We ran r2SCAN+rVV10 on Li3Ta4S8 (lithium tantalum sulfide) (P-3m1, No. 164) and found that its unit-cell volume is 244.0 Å³, its number of formula units Z is 1 and its volume per atom is 16.27 Å³.
When BaCaSn2O6 (barium calcium tin oxide) (Amm2, No. 38) is calculated with r2SCAN meta-GGA, the unit-cell volume is 271.9 Å³, the number of formula units Z is 2 and the volume per atom is 13.60 Å³.
We ran HSE06 hybrid DFT on intermetallic BaMgPb (P4/nmm, No. 129) and found that its unit-cell volume (6 atoms) is 205.2 Å³ and its volume per atom is 34.21 Å³.
When USi3 (uranium silicide) (Pm-3m, No. 221) is calculated with r2SCAN meta-GGA, the unit-cell volume (Z = 1) is 65.24 Å³.
We ran r2SCAN0 on alpha-BaHf(PO4)2 and found that its unit-cell volume (Z = 2) is 354.2 Å³.
When Sr2CaSnTe4 (P2/m) is calculated with r2SCAN meta-GGA, the unit-cell volume is 282.9 Å³ and the number of atoms in the cell is 8.
We ran r2SCAN+D4 on omeiite (OsAs2) (Pnnm) and found that its unit-cell volume is 101.4 Å³, its number of atoms in the cell is 6 and its volume per atom is 16.90 Å³.
When Ba3BiN (barium bismuth nitride) (R-3m, No. 166) is calculated with r2SCAN+rVV10, the unit-cell volume (hexagonal axes) is 2518 Å³, the number of atoms in the cell is 75 and the volume per atom is 33.57 Å³.
When TiVO4 (Cmmm) is calculated with PET-OMat-S (machine-learned potential), the unit-cell volume (12 atoms) is 126.1 Å³.
When SrCaPt2Ge2Si4 (Amm2, No. 38) is calculated with WC, the unit-cell volume is 376.3 Å³ and the number of formula units Z is 2.
When SnS2 (tin sulfide) (I-42d, No. 122) is calculated with DFT (PBEsol), the unit-cell volume is 327.6 Å³ and the number of formula units Z is 4.
We ran r2SCAN meta-GGA on Sr2Ca4TeSe2S3 (C2, No. 5) and found that its unit-cell volume (Z = 2) is 652.5 Å³.
We ran DFT-LDA on Ga5BP6 (Cm, No. 8) and found that its unit-cell volume is 433.6 Å³ and its number of atoms in the cell is 24.
When La2AuSi2 (lanthanum gold silicide) (C2/m, No. 12) is calculated with r2SCAN meta-GGA, the unit-cell volume is 488.2 Å³, the number of formula units Z is 4 and the volume per atom is 24.41 Å³.
When HfF4 (Pnma) is calculated with r2SCAN meta-GGA, the unit-cell volume is 247.8 Å³ and the number of atoms in the cell is 20.
When ordered In0.4Ga0.6Sb (I-4m2, No. 119) is calculated with DFT (PBEsol), the unit-cell volume is 618.3 Å³ and the number of atoms in the cell is 20.
When CsO3 (cesium oxide) (P2_1/c, No. 14) is calculated with r2SCAN meta-GGA, the unit-cell volume is 327.7 Å³ and the number of atoms in the cell is 16.
When VZnBr4 (vanadium zinc bromide) (C2/m, No. 12) is calculated with DFT-LDA (remark: not the ground state), the unit-cell volume is 284.1 Å³, the number of formula units Z is 2 and the volume per atom is 23.67 Å³.
We ran optB88-vdW on HfSe2 (hafnium selenide) (R-3m, No. 166) and found that its unit-cell volume (hexagonal axes) is 234.9 Å³ and its number of formula units Z is 3.
We ran r2SCAN+rVV10 on RbNbBr6 (I-4) and found that its unit-cell volume is 553.6 Å³ and its number of atoms in the cell is 16.
We ran HSE06 hybrid DFT on intermetallic FeCoPtAu5 (Pmm2, No. 25) and found that its unit-cell volume is 131.2 Å³ and its number of atoms in the cell is 8.
When BaTeO3 (P2_1/c, No. 14) is calculated with r2SCAN meta-GGA, the unit-cell volume is 392.8 Å³ and the number of atoms in the cell is 20.
We ran r2SCAN+SOC on Mg4IrAgGe2 (magnesium iridium silver germanide) (P-6m2, No. 187) and found that its unit-cell volume (8 atoms) is 145.2 Å³.
We ran HSE06 hybrid DFT on intermetallic Ca2Pd3Sn2 (R3m, No. 160) and found that its unit-cell volume (hexagonal axes) is 452.4 Å³ and its number of atoms in the cell is 21.
We ran DFT (PBEsol) on CdSiN2 (R3m, No. 160) and found that its unit-cell volume (hexagonal axes) is 145.6 Å³, its number of formula units Z is 3 and its volume per atom is 12.13 Å³.
We ran r2SCAN meta-GGA on Cu8Ir(BC2N2)(BC4N4)7(CN)N (P1, No. 1) and found that its unit-cell volume (Z = 1) is 1263 Å³ and its volume per atom is 15.79 Å³.
When SrEuSi4 (strontium europium silicide) (I-4m2, No. 119) is calculated with r2SCAN meta-GGA, the unit-cell volume (12 atoms) is 261.2 Å³ and the volume per atom is 21.77 Å³.
When PdNi5 (P-6m2) is calculated with DFT-LDA, the unit-cell volume is 65.63 Å³ and the number of formula units Z is 1.
When Ba2TiO4 (C2/m) is calculated with DFT (PBEsol), the unit-cell volume is 481.6 Å³ and the number of formula units Z is 4.
We ran r2SCAN+rVV10 on Ag2RhSiSe5 (P-1) and found that its unit-cell volume is 410.4 Å³, its number of formula units Z is 2 and its volume per atom is 22.80 Å³.
When BaAlSi (barium aluminum silicide) (P-6m2, No. 187) is calculated with PET-OMAD-S (machine-learned potential), the unit-cell volume (Z = 1) is 80.62 Å³.
When Ga7P3Sb4 (Imm2, No. 44) is calculated with PET-OMat-S (machine-learned potential), the unit-cell volume (28 atoms) is 723.8 Å³.